We ran r2SCAN meta-GGA on KNaPrTaO5 [P4/nmm, tetragonal] and found that its quadrupole coupling size (Na) is 1.62 MHz, its highest NQR line (Na) is 0.810 MHz, its field gradient Vzz (Ta) is 24.1 ×10²¹ V/m², its field gradient's asymmetry (Ta) is 0.00, its quadrupole coupling size (Ta) is 1846 MHz and its highest NQR line (Ta) is 396 MHz.
We ran r²SCAN with HSE06 band edges on iron incorporated on the calcium sublattice (Fe_Ca) in CaAgSb [Pnma, orthorhombic] and found that its unpaired electrons (charge 0) is 4 and its unpaired electrons (charge -1) is 3.
We ran MACE-MPA-0 (machine-learned potential) on TaFePt2 [I4/mmm] and found that its shear modulus (Hill average) is 115.5 GPa, its Young's modulus (Hill average) is 300.3 GPa, its elastic constant C11 is 356.6 GPa, its elastic constant C12 is 199.6 GPa, its elastic constant C13 is 185.2 GPa and its elastic constant C33 is 400.9 GPa.
When Rb2BeMnS4 [Fddd] is calculated with r²SCAN+rVV10, the nearest neighbours (Be–S) is 2.10 Å, the nearest neighbours (Mn–S) is 2.18 Å and the nearest neighbours (Rb–S) is 3.44 Å.
We ran r²SCAN + spin-orbit coupling on Ti2Co3Ni [R-3m, rhombohedral] and found that its orbital moments (spins along c, Co) is 0.057 μB, its orbital moments (spins along c, Ni) is 0.005 μB, its orbital moments (spins along a, Co) is 0.066 μB and its orbital moments (spins along a, Ni) is -0.004 μB.
We ran r²SCAN+rVV10 on AuSb2S2 [P21/m, monoclinic] and found that its states at the Fermi level per eV per atom of its element (Au 5d) is 0.066, its states at the Fermi level per eV per atom of its element (Sb 5s) is 0.014, its states at the Fermi level per eV per atom of its element (Sb 5p) is 0.28 and its states at the Fermi level per eV per atom of its element (S 3p) is 0.077.
We ran r2SCAN meta-GGA on K2SmMoO4(PO4) [Ibca, orthorhombic] (temperature: 300 K) and found that its lattice thermal conductivity is 0.68 W/(m K), its isotopically pure lattice thermal conductivity is 0.68 W/(m K), its lattice thermal conductivity in 100 nm grains is 0.66 W/(m K), its lattice thermal diffusivity is 0.36 mm²/s and its isochoric heat capacity is 1.87 MJ/(m³ K).
We ran HSE06 hybrid DFT on C on Si's site next to interstitial F in zinc-blende SiGe [F-43m] (an ordered alloy) (remark: the host may rearrange around C_Si–F_i(0); C_Si(0) can rearrange into a lower defect; F_i can rearrange into a lower defect) and found that its binding energy (positive if they attract) (between neutral defects) is 0.33 eV.
When Zr2V6Sb9 [P4/nmm] is calculated with r2SCAN meta-GGA, the states at the Fermi level is 0.53 per eV per atom.
When NaLi3CrSbO6 [C2, monoclinic] is calculated with r²SCAN+U shifted to the HSE06 gap, the onset of direct absorption at 1 per μm is 5.15 eV, the calculated onset above band gap is 0.40 eV, the onset of direct absorption at 10 per μm is 6.36 eV, the direct absorption at 589 nm is 0.00 per μm and the efficiency of an ideal solar cell 0.5 μm thick by direct absorption is 0.0 %.
When α-PbO [P4/nmm] (at 600 K) is calculated with r²SCAN+rVV10, the lattice thermal conductivity (a) is 4.6 W/(m K), the lattice thermal conductivity (b) is 4.6 W/(m K) and the lattice thermal conductivity (c) is 0.95 W/(m K).
We ran r2SCAN meta-GGA on hexagonal Ni2In [P63/mmc] (remark: has imaginary modes; without LO-TO splitting) and found that its highest zone-center phonon frequency is 252 cm⁻¹.
When Ba2YUS6 [P21/c, monoclinic] is calculated with r²SCAN+rVV10, the electrons per atom (filled shells, Ba 5p) is 6.0, the band centre from the valence band top (filled shells, Ba 5p) is -12.17 eV, the electrons per atom (filled shells, Y 4d) is 1.8, the electrons per atom (filled shells, U 6d) is 2.7, the electrons per atom (filled shells, U 5f) is 2.8 and the band centre from the valence band top (filled shells, U 5f) is -0.93 eV.
We ran HSE06 hybrid DFT on Cu2Ta3S6 [Cmc21, orthorhombic] and found that its calculated band gap is 0.00 eV.
We ran DFT (PBEsol) on TiTa4Hf5 [P4/mmm, tetragonal] and found that its elastic constant C33 is 149.7 GPa, its elastic constant C44 is 42.67 GPa and its Poisson's ratio (Hill average) is 0.400.
When TaNb2Ru6Pt3 [C2/m, monoclinic] is calculated with MACE-MPA-0 (machine-learned potential), the bulk modulus is 290 GPa.
We ran HSE06 + spin-orbit coupling on electron transport in BaZnPF [P4/nmm, tetragonal] and found that its Seebeck coefficient at 300 K (doping 1e+18 per cm³) is -375 μV/K, its Seebeck coefficient at 300 K (doping 1e+19 per cm³) is -189 μV/K and its Seebeck coefficient at 300 K (doping 1e+20 per cm³) is -55 μV/K.
We ran r2SCAN meta-GGA on SmCoSb2 [P4/nmm, tetragonal] and found that its calculated band gap is 0.00 eV.
We ran r2SCAN meta-GGA on MoPd4Cu [Pmmm, orthorhombic] and found that its shear modulus is 53.8 GPa, its Young's modulus is 148 GPa, its Poisson ratio is 0.38, its density is 11.2 g/cm³ and its hydrostatic bulk modulus is 203 GPa.
In experiments on MgBr2 (P-3m1), the band gap is 8.2 eV. When MgBr2 [P-3m1] is calculated with HSE06 hybrid DFT, the calculated least direct gap is 5.58 eV, the calculated band gap with spin-orbit coupling is 5.43 eV and the calculated least direct gap with spin-orbit coupling is 5.43 eV.
We ran r²SCAN+rVV10 with HSE06 band edges on the magnesium interstitial (Mg_i) in 2H-tungsten diselenide (growth conditions most conducive to defect formation) (remark: further charges may be stable) and found that its formation energy with Fermi level in mid gap is 2.87 eV.
When BiOBr on WSi2N4 is calculated with HSE06 with r²SCAN's spin-orbit shift, the calculated lower sheet's gap is 2.730 eV and the calculated upper sheet's gap is 3.083 eV.
We ran r2SCAN meta-GGA on La2LuSi2 [P4/mbm, tetragonal] and found that its states at the Fermi level is 0.72 per eV per atom.
We ran r2SCAN meta-GGA on Sr5Rh2Bi [I4/mcm, tetragonal] and found that its bulk modulus is 32 GPa.